First-principles data

| Formula | Symmetry | Method | Remark | Result |
|---|---|---|---|---|
| Ge1 P4 Si2 | No. 121 | DFT (r2SCAN) | - | total magnetic moment per formula unit 0.00 μB |
| Cs1 Si1 | No. 88 | r2SCAN+rVV10 | - | magnetic moment 0.00 μB per formula unit |
| Mg10 Ni3 Pt27 | No. 87 | DFT (r2SCAN) | the magnetic order is undecided | magnetic moment 3.57 μB/formula unit |
| Ca1 Ge1 Ru1 | No. 129 | DFT (r2SCAN) | - | magnetic moment 0.00 μB/formula unit |
| C1 Cl2 Li1 Lu2 | No. 164 | DFT (r2SCAN) | - | magnetic moment 0.00 μB per formula unit |
| Al2 Mg2 Sr1 | No. 139 | DFT (r2SCAN) | - | net moment per formula unit 0.00 μB |
| Ag1 Br1 Cl2 Cu1 | No. 2 | r2SCAN+rVV10 | - | total magnetic moment per formula unit 0.00 μB |
| columbite-type NiNb$_{2}$O$_{6}$ | - | r2SCAN+U | the magnetic order is undecided | magnetic moment 2.00 μB per formula unit |
| Ca3 Ni6 Pd1 Pt2 | No. 166 | DFT (r2SCAN) | - | total spin moment per formula unit 3.05 μB |
| Fe1 Hf1 Ir1 Ti1 | No. 216 | OFR2 | - | magnetic moment per formula unit 0.94 μB |
| B1 Mg1 Rh3 | No. 44 | DFT (r2SCAN) | - | magnetic moment 0.46 μB per formula unit |
| Ag1 Cu1 Fe2 O4 | No. 187 | DFT (r2SCAN) | doubtful: it relaxed to a cell whose proportions differ from the given one's by over 8%; other calculations of this phase find no net moment | net moment per formula unit 10.0 μB |